Simulation summary

- ordered AgAlTe1.5S0.5 in C2, no. 5, p-type carriers: HSE06+SOC Seebeck coefficient at room temperature and a carrier concentration of 1e+18 cm⁻³ 418 μV K⁻¹, Seebeck coefficient at room temperature and a carrier concentration of 1e+19 cm⁻³ 232 μV K⁻¹, Seebeck coefficient at room temperature and a carrier concentration of 1e+20 cm⁻³ 104 μV K⁻¹, Seebeck coefficient at room temperature and a carrier concentration of 1e+21 cm⁻³ 78 μV K⁻¹
- Ca5Ge2Sb2 in Cmce, no. 64: r2SCAN+rVV10 cohesive energy (E_coh) 3.69 eV atom⁻¹, ρ 3.81 g cm⁻³, E_form (SOC) -0.942 eV atom⁻¹
- ZnLaAs2 in P4/nmm, no. 129: DFT (r2SCAN) ⟨q_Bader⟩(La) 1.54 e, ⟨q_Bader⟩(Zn) 0.42 e, ⟨q_Bader⟩(As) -0.98 e
- CuFrS in Cmcm, no. 63: r2SCAN+rVV10 shifted to the HSE06 gap long-wavelength refractive index 2.04, electronic contribution to the dielectric constant 4.15, real part of the complex refractive index at 589 nm 2.18, long-wavelength birefringence 0.327, birefringence at 589 nm 0.545, direct absorption onset at α = 1 μm⁻¹ 2.60 eV
- CuSbS in Pnma, no. 62: hybrid DFT (HSE06) total magnetic moment per atom 0.00 μB per atom
- Co2MnSi(111)/cadmium fluoride (111) junction: r2SCAN+rVV10 minimum distance across the interface d_min 1.99 Å, interfacial dipole -0.65 eV
- HfY2P3 in I4/mmm, no. 139: MACE-MPA-0 (machine-learned potential) Hill-averaged shear modulus GH 73.11 GPa, VRH Young's modulus 178.6 GPa, single-crystal elastic constant C11 194.3 GPa, single-crystal elastic constant C12 90.88 GPa, single-crystal elastic constant C13 30.30 GPa, single-crystal elastic constant C33 269.7 GPa
- Y11Ni4Ge6 in C2/m: DFT (r2SCAN) ρλ product along the least favorable axis 84.3 ×10⁻¹⁶ Ω m²
- Ba2YInTe5 in Cmc21, at 300 K: r2SCAN+rVV10 third-order force as a percentage of the second-order force for classical thermal displacements 22, four-phonon percentage of the total scattering rate of heat-carrying phonons 8, Wigner coherence term as a percentage of total κL 9
- Y2AsBi in P4/mmm: SevenNet-0 (machine-learned potential) E_f -1.13 eV atom⁻¹
- Zr2TiNb in Fm-3m: DFT (r2SCAN) ⟨q_Bader⟩(Zr) 0.52 e, ⟨q_Bader⟩(Ti) 0.37 e, ⟨q_Bader⟩(Nb) -1.42 e
- BaTiAs2O8 in P-3, no. 147: DFT (r2SCAN) compression modulus 44 GPa